At the r2SCAN+rVV10 level, tetragonal Zr<sub>4</sub>NiCu (I422) shows a volume of the conventional unit cell (Z = 2) of 221.3 Å³ and a volume per atom of 18.44 Å³.

At the Stillinger-Weber (force field) level, trigonal HgCd<sub>3</sub>S<sub>3</sub>Se (P3m1) shows a volume of the conventional unit cell of 204.7 Å³ and a number of atoms in the cell of 8.